Ni2P (space group P-62m) was studied in DFT-r2SCAN, where its electron–phonon coupling constant λ equals 0.49, its relative contribution of the three lowest phonon branches to λ equals 36 %, its superconducting critical temperature Tc equals 0.99 K, its anisotropic superconducting transition temperature equals 1.1 K, its critical temperature Tc estimated with McMillan's equation equals 1.2 K and its Tc^AD equals 1.2 K.
BaMn₃(PO₄)₃ (space group Imma, orthorhombic) was studied in r²SCAN+U, where its maximum phonon frequency equals 1158 cm-1, its ωLO,max at Γ equals 1158 cm-1, its average phonon frequency equals 450 cm-1, its Debye temperature θD from the average phonon frequency equals 863 K, its maximum phonon gap equals 180 cm-1 and its vibrational energy at 0 K equals 83.7 meV atom⁻¹.
Within DFT-r2SCAN, BaP₃ (space group C2/m, monoclinic) (600 K) is found to have a frequency below which phonons contribute 50% of κL in 100 nm grains of 52 cm-1 and a frequency below which phonons contribute 90% of κL in 100 nm grains of 104 cm-1.
Within DFT-r2SCAN, NbCrCo (space group Imma) is found to have a lowest q = 0 optical phonon frequency ν_opt (minus sign if imaginary) of 114.8 cm-1.
Within r²SCAN+U, V₂(PO₄)₃ (space group P2₁/c, monoclinic) is found to have a conduction-band effective mass along b of 13 mₑ, an effective mass of electrons at an angle of 10° to the crystallographic a axis of 16 mₑ and an electron effective mass me* at 10° from the (001) normal of 18 mₑ.
Within r²SCAN+U, Ag₆MnF₁₂ (space group R3̄, rhombohedral) is found to have an Ag 4d partial density of states at the Fermi level per eV per Ag atom of 0.84, a Mn 3d partial density of states at the Fermi level per eV per Mn atom of 0.12 and a F 2p partial density of states at the Fermi level per eV per F atom of 0.18.
Within DFT-r2SCAN, CaPdPt₂ (space group R3̄m, rhombohedral) is found to have a lightness (L*) of 84, a color coordinate a* of -2, a CIELAB b* of 8 and a chroma in the CIE L*a*b* colour space of 8.
Within DFT-r2SCAN, CuAg₂Zn (space group P4mm, tetragonal) is found to have a lightness (L*) of 96, a color coordinate a* of -5, a CIELAB b* of 15 and a chroma in the CIE L*a*b* colour space of 15.
Within DFT-r2SCAN, Ca₂PdRuO₆ (space group C2/m, monoclinic) is found to have a plasma energy of 2.08 eV, a Fermi velocity vF (rms) of 4.29 ×10⁵ m/s, a bulk resistivity × electron mean free path of 54.0 ×10⁻¹⁶ Ω m², a minimum unscreened plasma frequency of 1.80 eV, a max. plasma freq. of 2.27 eV and a resistivity–mean free path product along the best axis of 46.9 ×10⁻¹⁶ Ω m².
Within DFT-r2SCAN, CeAcB12 (space group P4/mmm) is found to have a resistivity–mean free path product along the worst axis of 19.4 ×10⁻¹⁶ Ω m².
Within LAK, Pd₃Ni₃GeSi₂ (space group P6̄, hexagonal) is found to have a DOS within ~0.2 eV of EF of 0.267 states/eV per atom.
Al₂BAs₃ (space group P3m1, trigonal) (+3% equibiaxial strain in (0001)) was studied in B3PW91, where its calculated lowest direct band-gap energy E_dir equals 1.348 eV.
BaSrMgBi₂ (space group Cmc2₁, orthorhombic) was studied in r²SCAN+rVV10 and r²SCAN (remark: signs depend on the cell's orientation), where its piezo constant e15 equals 0.07 C/m², its piezo constant e24 equals 0.21 C/m², its piezo constant e31 equals 0.03 C/m², its piezo constant e32 equals 0.52 C/m² and its piezo constant e33 equals -0.71 C/m².
Mn₂O(PO₄) (space group C2/c, monoclinic) was studied in r²SCAN+U, where its electric field gradient Vzz at P equals 2.32 ×10²¹ V/m² and its EFG asymmetry parameter η at the P site equals 0.47.
SrPdF₆ (space group R3̄, rhombohedral) was studied in DFT-r2SCAN, where its Pd–F nearest-neighbor distance equals 1.91 angstrom and its Sr–F nearest-neighbor distance equals 2.45 angstrom.
Within DFT-PBEsol, TaTi₃C₂Al₂ (space group Pmm2, orthorhombic) is found to have an atomic volume of 14 Å³/atom.
Ru3PtAl4 (space group R-3m) was studied in DFT-r2SCAN (remark: metallic, and in good metals electrons carry most of the heat), where its bulk-to-shear modulus ratio equals 1.68, its speed of sound (longitudinal) equals 6.50 km/s, its shear sound velocity equals 3.74 km/s, its average sound velocity equals 4.16 km/s, its Debye temperature equals 522 K and its minimum lattice thermal conductivity κ_min equals 1.4 W m-1 K-1.
Within DFT-r2SCAN, NaAg3O2 (space group Ibam) is found to have a one-dimensional rms displacement of Na atoms at 0 K of 0.062 angstrom, a one-dimensional rms displacement of Ag atoms at 0 K of 0.047 angstrom and a one-dimensional rms displacement of O atoms at 0 K of 0.060 angstrom.
Within DFT-r2SCAN, OsZr on top of hafnium oxide (remark: a learned potential made the glass) is found to have a vacuum work function of the separated metal slab of 3.36 eV and an unrelaxed work of separation of 3.56 J m-2.
Li₂IrSb (space group F4̄3m, cubic) was studied in HSEsol, where its calculated bandgap equals 0.0 eV.
Ni₅Pd₂Pt₅ (space group C2/m, monoclinic) was studied in r²SCAN with spin–orbit coupling, where its MAE density equals 1.94 MJ/m³, its MAE equals 0.39 meV per magnetic atom, its magnetocrystalline anisotropy field μ₀H_A equals 9.5 T, its magnetic hardness parameter κ equals 3.03, its upper limit of the energy product equals 53 kJ/m³ and its spin part of the magnetisation equals 0.52 T.
NaHgMnCl₅ (space group C2/c, monoclinic) was studied in r²SCAN+U+rVV10, where its hole effective mass at 5° from the c axis equals 2.3 mₑ, its hole effective mass along b equals 8.0 mₑ and its hole effective mass mh* at 5° from the (100) normal equals 11 mₑ.
Sr₂NdBiO₆ (001) (space group P2₁/c, monoclinic) (top layer 2 O, then NdBi, from the bulk band edges) was studied in DFT-r2SCAN (remark: 4f levels left out), where its surface electron affinity equals 3.1 eV.
Mo₂NiPt (space group Pmmn, orthorhombic) was studied in DFT-r2SCAN, where its lightness (L*) equals 82, its color coordinate a* equals 0.00, its CIELAB b* equals -2 and its chroma in the CIE L*a*b* colour space equals 2.